Calculated properties

| Crystal | Space group | Theory | Remark | Result |
|---|---|---|---|---|
| tetragonal rubidium silver carbide RbAgC2 | #131 | LDA | doubtful: it relaxed to a cell whose proportions differ from the given one's by over 8% | volume of the unit cell (Z = 2) 193.4 Å³; volume per atom 24.18 Å³ |
| monoclinic CGeSi2 | #8 | PBEsol | - | volume of the unit cell (24 atoms) 356.1 Å³ |
| orthorhombic PbSe3Sn3Te | #38 | PET-MAD-S 1.6 (machine-learned potential) | - | volume of the unit cell (16 atoms) 477.9 Å³ |
| polar orthorhombic hafnium oxide | #29 | SCAN+rVV10 | - | volume of the unit cell (Z = 4) 129.9 Å³ |
| tetragonal HgTaNi2 intermetallic | #123 | SevenNet-l3i5 (machine-learned potential) | - | volume of the unit cell 61.26 Å³; number of atoms in the cell 4; volume per atom 15.31 Å³ |
| monoclinic aluminum ruthenium oxide AlRuO4 | #13 | r2SCAN+U | - | volume of the unit cell (Z = 2) 115.7 Å³; volume per atom 9.640 Å³ |
| Li13Al5 | P-3m1 | r²SCAN | - | volume of the unit cell (18 atoms) 303.6 Å³ |
| tetragonal magnesium gallium telluride MgGa2Te4 | #82 | HSEsol | - | volume of the unit cell 440.9 Å³; number of atoms in the cell 14 |
| beta-titanium | - | PBEsol | - | volume of the unit cell 33.16 Å³; number of atoms in the cell 2 |
| orthorhombic Ga2SSe2 | #44 | PBEsol+D3 | - | volume of the unit cell 228.0 Å³; number of formula units Z 2; volume per atom 22.80 Å³ |
| trigonal manganese titanium telluride MnTi2Te6 | #164 | r2SCAN+rVV10 | - | volume of the unit cell (9 atoms) 245.1 Å³ |
| rhombohedral magnesium cadmium zinc telluride MgCdZn3Te5 | #160 | MACE-MPA-0+D3(BJ) (machine-learned potential) | - | volume of the unit cell (hexagonal axes) 923.3 Å³; number of atoms in the cell 30 |
| OsFe2Si2P10 | P-1 | PBE | - | volume of the unit cell 226.1 Å³; number of atoms in the cell 15 |
| cubic cesium antimonide | - | PET-OMat-S (machine-learned potential) | - | volume of the unit cell 815.7 Å³; number of atoms in the cell 16; volume per atom 50.98 Å³ |
| orthorhombic NiAl2 intermetallic | #63 | MACE-MPA-0 (machine-learned potential) | - | volume of the unit cell 159.5 Å³; number of atoms in the cell 12 |
| rhombohedral In2Mg12Se13Te13Zn12 | #146 | HSEsol | - | volume of the unit cell (hexagonal axes) 4302 Å³; number of formula units Z 3 |